Task: estimate the r2SCAN result for the (010) surface of Ca4Ni4Ge3 (Cmcm) (ending in 2 Ca over half a plane of Ca, Ge and 2 Ni).
Answer: mean tensile surface stress (τ11 + τ22)/2 1.2 N/m

Q: What does r2SCAN give for NiTi6N4 (Cmcm)?
A: The G-modulus is 140 GPa and the elastic modulus is 351 GPa.

Task: estimate the r2SCAN result for the lanthanum tantalum nitride LaTaN3 (P21/c).
Answer: occupation n_5d per La atom 1.4, centre of gravity of the occupied La 5d states with respect to the top of the valence band -3.45 eV, occupation n_4f per La atom 0.2, centre of gravity of the occupied La 4f states with respect to the top of the valence band -2.28 eV, occupation n_5d per Ta atom 2.7 and centre of gravity of the occupied Ta 5d states with respect to the top of the valence band -4.18 eV

Task: estimate the r²SCAN+rVV10 result for CuSbAs2 (I-42d).
Answer: lowest antisite pair formation energy 0.26 eV